DFT results

Task: estimate the RPA result for o-Ni4B3 (r2SCAN-optimized structure).
Answer: cohesive energy 5.02 eV per atom

Task: estimate the r2SCAN with HSE06 band edges result for a Tb substitutional on Sr (Tb_Sr) in trigonal SrSnTeO6 [P312] (in the growth environment that most promotes this defect) (remark: further charges may be stable).
Answer: formation energy with Fermi level at valence band top (charge +1) -2.07 eV and formation energy with Fermi level at valence band top (charge -1) 6.44 eV

Q: What does r²SCAN give for orthorhombic AgSbSiO5 [Pnna]?
A: The bulk over shear modulus is 1.88, the longitudinal sound speed is 5.66 km/s, the transverse sound speed is 3.16 km/s, the mean sound speed is 3.52 km/s, the Debye temperature is 440 K and the minimum lattice thermal conductivity is 1.2 W/(m K).

Q: What does r²SCAN give for orthorhombic Y2PdSi [Amm2]?
A: The bulk modulus is 87 GPa.

Task: estimate the r2SCAN+rVV10 result for K2Sc2USe6 [C2/m].
Answer: electron density of states mass 11 m_e, effective density of conduction states at 300 K 9.6e+20 per cm³, distance to the next conduction band of its spin 0.15 eV, hole mass 5.2 m_e, hole density of states mass 5.3 m_e and effective density of valence states at 300 K 3e+20 per cm³

Q: What does RPBE give for the cubic Mn2CoAl (110) surface [F-43m]?
A: The adsorption energy of C by RPBE is 1.478 eV, the adsorption energy of CH3 by RPBE is 0.47 eV and the adsorption energy of C less that of CH3 by RPBE is 1.01 eV.

Task: estimate the r²SCAN result for an Er3Si5/Si(001) Schottky junction, with Te segregated at the interface.
Answer: interface energy 0.80 J/m²

Task: estimate the HSE result for the orthorhombic LuCuO3 (100) surface [Pnma] (film 6.1 angstroms in thickness).
Answer: surface energy 1.0 J/m2

Q: What does r²SCAN give for monoclinic CuMg(SO4)2 [P21/c]?
A: The bulk over shear modulus is 1.52, the longitudinal sound speed is 6.10 km/s, the transverse sound speed is 3.61 km/s, the mean sound speed is 4.00 km/s, the Debye temperature is 527 K and the minimum lattice thermal conductivity is 1.5 W/(m K).

Task: estimate the LDA result for tetragonal NiAl4Ga [P4/mmm].
Answer: formation energy -0.3 eV/atom

Task: estimate the r²SCAN result for RuAsSe [P21/c] (on the lattice of FeAsSe).
Answer: calculated band gap 0.8 eV

Task: estimate the r2SCAN + spin-orbit coupling result for tetragonal Ti2CrMnIr2Al2 [P-4m2].
Answer: orbital moments (spins along b, Ti) 0.006 μB

Task: estimate the r2SCAN+rVV10 shifted to the HSE06 gap result for rhombohedral Cs3Na3MgBr8 [R-3m].
Answer: onset of direct absorption at 1 per μm 5.14 eV, calculated onset above band gap 0.03 eV, onset of direct absorption at 10 per μm 6.23 eV, direct absorption at 589 nm 0.00 per μm and efficiency of an ideal solar cell 0.5 μm thick by direct absorption 0.0 %

Q: What does r²SCAN give for CsAs3O8 [C2/c] (at 300 K)?
A: The lattice thermal conductivity (a) is 2.6 W/(m K), the lattice thermal conductivity (b) is 2.3 W/(m K) and the lattice thermal conductivity (c) is 3.5 W/(m K).

Q: What does r²SCAN give for hexagonal Pr2Ni12P7 [P-6]?
A: The interband ε2 (3 eV) is 10 and the interband ε2 (5 eV) is 7.7.

Task: estimate the r²SCAN result for rhombohedral Sc4Pt2AgAu [R-3m].
Answer: states at the Fermi level 0.65 per eV per atom